{"formula": "rhombohedral Y4Pd3Pb4", "sg": "R3, rhombohedral", "xc": "r2SCAN meta-GGA", "ΔEf [eV per atom]": -0.53}
{"formula": "cubic TiN (100)/cubic PbTiO3 (100)", "xc": "r²SCAN+rVV10 with HSE06 band edges", "remark": "this method failed a lab check: a barrier's change between two metals on one substrate", "n-type Schottky barrier height [eV]": 0.195, "p-type Schottky barrier height [eV]": 2.51}
{"formula": "tetragonal Tl2CdGeTe4", "sg": "I-42m, tetragonal", "case": "(110)-oriented surface", "xc": "the study of adsorption in HSE06 (starting from r²SCAN+rVV10's structures)", "E_ads of CO (HSE06) [eV]": -0.02}
{"formula": "monoclinic AsSe2", "sg": "C2, monoclinic", "case": "n-type conduction", "xc": "r²SCAN + SOC", "remark": "The undoped crystal's own electrons and holes change the coefficient by 10 μV/K or more up to 10¹⁸ per cm³ at 900 K, and the second set's often at heavier doping and lower temperature too. Those values hang on the gap, and on giving electrons and holes the same relaxation time. r2SCAN usually makes a gap too narrow. HSE06 gives these bands a gap of 1.72 eV", "max. power factor/τ (T = 300 K) [×10¹⁰ W/(m K² s)]": 11, "max. power factor/τ (T = 600 K) [×10¹⁰ W/(m K² s)]": 29, "max. power factor/τ (T = 900 K) [×10¹⁰ W/(m K² s)]": 41}
{"formula": "tetragonal TiVFeRu", "sg": "P4mm, tetragonal", "xc": "r2SCAN meta-GGA", "ε2^inter(3 eV)": 30, "ε2^inter(5 eV)": 12}
{"formula": "Pb2MgSTeSe", "sg": "Cm", "xc": "MACE-MPA-0 (machine-learned potential)", "bulk elastic modulus [GPa]": 35}
{"formula": "tetragonal MgYNO", "sg": "P4/mmm, tetragonal", "xc": "PET-OMAD-S (machine-learned potential)", "elastic tensor component C44 [GPa]": 112.5, "Poisson's ratio νH in the Hill approximation": 0.210, "longitudinal wave speed cL in a polycrystal [km/s]": 7.958, "vt (polycrystal) [km/s]": 4.823, "θD from elastic constants [K]": 683.8}
{"formula": "Cmce BaB2Se6(001) on I41/a SrAu2O4(110)", "xc": "r²SCAN+rVV10", "work of separation [J/m^2]": 0.963, "minimum interfacial distance [Å]": 1.88, "interface dipole potential [eV]": -0.971}
{"formula": "orthorhombic Ca5Ga2As6", "sg": "Pbam, orthorhombic", "case": "point defect Te_As, Wyck. 4h, x/a = 0.16, y/b = 0.1, z/c = 0.5", "xc": "r²SCAN with HSE06 band edges", "no. of unpaired electrons for defect charge +1": 0.00, "no. of unpaired electrons for defect charge 0": 1, "no. of unpaired electrons for defect charge -1": 0.00}
{"formula": "orthorhombic Sr2PO3N", "sg": "Pnma, orthorhombic", "xc": "GW (G0W0@r²SCAN)", "theoretical band gap [eV]": 6.25}
{"formula": "tetragonal NaGaPbO4", "sg": "I-4, tetragonal", "xc": "DFT (PBEsol)", "θD from elastic constants [K]": 214.9}
{"formula": "monoclinic LuTa3O9", "sg": "P21/m, monoclinic", "case": "valence-band holes", "xc": "r²SCAN + SOC", "300 K Seebeck coefficient when doped to 1e+18 carriers per cubic centimeter [μV K⁻¹]": 740, "300 K Seebeck coefficient when doped to 1e+19 carriers per cubic centimeter [μV K⁻¹]": 542, "300 K Seebeck coefficient when doped to 1e+20 carriers per cubic centimeter [μV K⁻¹]": 345, "300 K Seebeck coefficient when doped to 1e+21 carriers per cubic centimeter [μV K⁻¹]": 161}